First-principles data

Co [Im-3m, No. 229] by r2SCAN => ⟨q_Bader⟩(Co) 0.00 e
Ag2TaF8 [C2/m, No. 12] by r2SCAN+rVV10 => ⟨q_Bader⟩(Ag) 1.09 e, ⟨q_Bader⟩(Ta) 3.29 e, ⟨q_Bader⟩(F) -0.68 e
SrCaO2 [R-3m, No. 166] by r2SCAN => ⟨q_Bader⟩(Sr) 1.51 e, ⟨q_Bader⟩(Ca) 1.54 e, ⟨q_Bader⟩(O) -1.53 e
Tm2CoIn8 [P4/mmm, No. 123] by r2SCAN => ⟨q_Bader⟩(Tm) 1.38 e, ⟨q_Bader⟩(Co) -0.48 e, ⟨q_Bader⟩(In) -0.29 e
BaNiRhSb2 [I-4m2, No. 119] by r2SCAN => ⟨q_Bader⟩(Ba) 1.31 e, ⟨q_Bader⟩(Ni) -0.17 e, ⟨q_Bader⟩(Rh) -0.68 e, ⟨q_Bader⟩(Sb) -0.23 e
FrAtBr2 [R-3m, No. 166] by r2SCAN+rVV10 => ⟨q_Bader⟩(Fr) 0.86 e, ⟨q_Bader⟩(At) 0.26 e, ⟨q_Bader⟩(Br) -0.56 e
UTcS3 [Pnma, No. 62] by r2SCAN => ⟨q_Bader⟩(U) 2.04 e, ⟨q_Bader⟩(Tc) 0.88 e, ⟨q_Bader⟩(S) -0.97 e
K2Fe3(P2O7)2·2H2O [P2_1/c, No. 14] by r2SCAN+U => ⟨q_Bader⟩(K) 0.89 e, ⟨q_Bader⟩(Fe) 1.56 e, ⟨q_Bader⟩(H) 0.63 e, ⟨q_Bader⟩(P) 3.86 e, ⟨q_Bader⟩(O) -1.53 e
ZrCu4Ga [F-43m, No. 216] by r2SCAN => ⟨q_Bader⟩(Zr) 1.54 e, ⟨q_Bader⟩(Cu) -0.36 e, ⟨q_Bader⟩(Ga) -0.11 e
Ag2Au4Zn5 [C2/m] by r2SCAN => ⟨q_Bader⟩(Ag) 0.01 e, ⟨q_Bader⟩(Au) -0.64 e, ⟨q_Bader⟩(Zn) 0.51 e
HfCo5P2 [Immm] by r2SCAN => ⟨q_Bader⟩(Hf) 1.83 e, ⟨q_Bader⟩(Co) -0.09 e, ⟨q_Bader⟩(P) -0.68 e
Cu6Zn3Sn3Se4S8 [Cm, No. 8] by r2SCAN => ⟨q_Bader⟩(Cu) 0.50 e, ⟨q_Bader⟩(Zn) 0.90 e, ⟨q_Bader⟩(Sn) 1.42 e, ⟨q_Bader⟩(Se) -0.72 e, ⟨q_Bader⟩(S) -0.88 e
Li2AgAsSe4 [I-4] by r2SCAN+rVV10 => ⟨q_Bader⟩(Li) 0.88 e, ⟨q_Bader⟩(Ag) 0.31 e, ⟨q_Bader⟩(As) 0.70 e, ⟨q_Bader⟩(Se) -0.70 e
LiTl2LaBr6 [P2_1/c, No. 14] by r2SCAN+rVV10 => ⟨q_Bader⟩(Li) 0.92 e, ⟨q_Bader⟩(Tl) 0.70 e, ⟨q_Bader⟩(La) 2.00 e, ⟨q_Bader⟩(Br) -0.72 e
Ba2YNpO6 [C2/m] by r2SCAN+U => ⟨q_Bader⟩(Ba) 1.57 e, ⟨q_Bader⟩(Y) 2.21 e, ⟨q_Bader⟩(Np) 2.65 e, ⟨q_Bader⟩(O) -1.33 e
Sc3InSn2 [C2/c, No. 15] by r2SCAN => ⟨q_Bader⟩(Sc) 1.35 e, ⟨q_Bader⟩(In) -1.19 e, ⟨q_Bader⟩(Sn) -1.43 e